Simulation summary

hybrid DFT (HSE06) predicts that NaBO2 (sodium metaborate) in R-3c, no. 167 has a calculated band-gap energy of 4.86 eV.
r²SCAN+U gives Li2CrO3 in R3m, no. 160 a maximum on-site magnetic moment of 2.44 μB, a saturation magnetic polarisation Js of 0.00 T and a ferromagnetic stabilization energy relative to the lowest competing magnetic order of -25 meV per magnetic atom.
r²SCAN, of the electrons alone, at long wavelengths predicts that Be(BF4)F in Cc, no. 9 has a double refraction of 0.010 and a refraction index of 1.346.
DFT-PBEsol predicts that Mo2CSi in P-6m2, no. 187 has a lowest zone-center optical phonon frequency (negative if imaginary) of 190.9 cm-1, a basal-plane resistivity due to electron-phonon scattering at 300 K of 25.78 μΩ·cm, a phonon-limited resistivity along the c axis at 300 K of 15.05 μΩ·cm, an electron-phonon mass enhancement parameter λ of 0.330 and an electron mean free path λ (300 K) of 7.383 nm.
DFT-PBEsol predicts that Al4AsN3 in P-43m, no. 215 has a bulk modulus B0 of 147 GPa.
r²SCAN+D4 gives P2S18 in C2, no. 5 a crystal density of 1.91 g/cm3 and a ΔE vs. competing phases of 39 meV atom⁻¹.
r²SCAN+rVV10, from the Fermi surface predicts that Y3Si3Cl2 in C2/m, no. 12 has a mean intraband plasma frequency of 2.10 eV.
DFT-PBEsol predicts that CsAuS3 in P2_1/m, no. 11 has a crystal density of 4.98 g/cm3.